Simulation summary

Crystal; Space group; Case; Method; Remark; Result
Na₂WMoO₆; No. 14; -; r²SCAN+U; -; "mean Bader basin volume (Na) 8.0 Å³; mean Bader basin volume (W) 8.6 Å³; mean Bader basin volume (Mo) 10.3 Å³; mean Bader basin volume (O) 13.3 Å³"
RbY₂Cu₃S₅; No. 63; -; r²SCAN+SOC; -; "valence spin splitting 0.00 meV; valence spin splitting coefficient α 0.00 eV Å; conduction spin splitting 0.00 meV; conduction spin splitting coefficient α 0.00 eV Å"
P-4m2 InGaP2(112) [zincblende (110)] on Pbam Bi2Al4O9(100); -; -; r²SCAN+rVV10; -; "work of separation 0.681 J/m²; shortest distance across 2.10 Å; interface dipole 1.39 eV"
HfCoNiSi₃; No. 160; (0001)-plane biaxial strain: +1.5%, cell clamped out of plane; r²SCAN; -; "density of states within about 0.2 eV of the Fermi level 0.323 states/eV per atom; energy relative to the unstrained cell 7.426 meV/atom; mean in-plane stress, positive in tension 5.454 GPa"
Mg₂HgZnSe₃S; No. 8; at 3 gigapascals; HSE; -; volume 24.1 Å³ per atom
Ta₅Mo; No. 123; -; r²SCAN; -; calculated band gap 0.00 eV
K₂Ni₂TeO₆; No. 12; -; r²SCAN+U; -; formation energy -1.53 eV per atom
Mg₄PtCu; No. 97; -; LDA; doubtful; density of states within about 0.2 eV of the Fermi level 0.439 states/eV per atom
ScZr₂Al₆; No. 191; -; r²SCAN; -; "interband ε2 (3 eV) 21; interband ε2 (5 eV) 9.9"
Ca₂Cu₄SnSb₃; No. 115; -; r²SCAN; -; "unscreened plasma energy of free electrons 4.02 eV; least unscreened plasma energy over polarisations 1.86 eV; lowest plasmon 13.81 eV; sunlight absorbed by an opaque piece 48 %; daylight through a 10 nm film 29 %; width of hyperbolic range 0.30 eV"
YTeCl; No. 59; -; r²SCAN+rVV10; -; electron effective mass 1.10 electron masses
ZrCu₂Zn; No. 225; substrate: TiN(001); r²SCAN; -; "strain at the best simple match to TiN(001) 2.8 %; strain at the best match to TiN(001) that keeps its symmetry 2.8 %; strain at the best simple match to TiN(001) that keeps its symmetry 2.8 %; smallest cell that fits TiN(001) within 2% 152 Å²"